[GGA-PBEsol] FeCo2B in Pnma, (010) surface, 9.8 Å film: magnetic moment = 1.2 μB/atom
[r²SCAN+rVV10] NaCaAlCl6 in P312: heat of formation = -2.2 eV atom⁻¹
[r²SCAN+rVV10] LaSbO4 in C2/c: calculated largest energy gap near the Fermi level = 3.101 eV, calculated gap between the highest occupied and lowest unoccupied levels = 3.101 eV
[r²SCAN] RhInGa₂ in #63: mean atoms-in-molecules (AIM) charge on Rh = -0.98 e, mean atoms-in-molecules (AIM) charge on In = 0.56 e, mean atoms-in-molecules (AIM) charge on Ga = 0.21 e